{"formula": "Ni9ZnAs2", "sg": "I4/mmm", "xc": "DFT (r2SCAN)", "remark": "the magnetic order is undecided", "total magnetic moment [μB per formula unit]": 0.00}
{"formula": "Pb3S2Br2", "sg": "R-3m", "xc": "r²SCAN+rVV10", "net moment per formula unit [μB]": 0.00}
{"formula": "cubic SrVO3", "sg": "Pm-3m", "xc": "PW91", "remark": "doubtful", "total magnetic moment [μB/formula unit]": 0.43}
{"formula": "Ca3Ru2Au", "sg": "P4/mmm", "xc": "DFT (PBEsol)", "remark": "doubtful; another spin order may be lower", "net magnetic moment per f.u. [Bohr magnetons]": 2.06}
{"formula": "Cu2CoI4", "sg": "Fmm2", "xc": "LDA+U", "net moment [μB/formula unit]": 0.00}
{"formula": "LuAl26B54", "sg": "P6/mmm", "xc": "DFT (PBEsol)", "total magnetic moment [μB per formula unit]": 0.00}
{"formula": "Hf2Se5", "sg": "Cmcm", "xc": "r²SCAN+rVV10", "total magnetic moment [μB per formula unit]": 0.00}
{"formula": "CsBi2F7", "sg": "P63/mmc", "xc": "DFT (PBE)", "total spin moment [μB per formula unit]": 0.00}
{"formula": "lithium metatitanate (Li2TiO3)", "sg": "Imm2", "xc": "r²SCAN+U", "net magnetic moment [μB per formula unit]": 0.00}
{"formula": "RhPt3Sb4", "sg": "P2/m", "xc": "DFT (r2SCAN)", "net moment [μB/formula unit]": 0.00}
{"formula": "Pd3Pt", "sg": "I4/mmm", "xc": "DFT (r2SCAN)", "net magnetic moment per f.u. [Bohr magnetons]": 1.79}
{"formula": "Na2MnZnAs2", "sg": "P-4m2", "xc": "DFT (PBE)", "net magnetic moment per f.u. [Bohr magnetons]": 0.00}
{"formula": "Pb2HfSnO6", "sg": "R3", "xc": "r²SCAN+rVV10", "magnetic moment per formula unit [μB]": 0.00}
{"formula": "Ba2LaRuO6", "sg": "R-3", "xc": "DFT (r2SCAN)", "remark": "other calculations of this phase find no net moment", "net magnetic moment [μB per formula unit]": 3.0}
{"formula": "CaFeRuGe2", "sg": "I-4m2", "xc": "r²SCAN+rVV10", "total spin moment [μB per formula unit]": 2.52}
{"formula": "C15 CeMg2", "xc": "r²SCAN+rVV10", "remark": "other calculations of this phase find no net moment", "magnetic moment [μB per formula unit]": 1.21}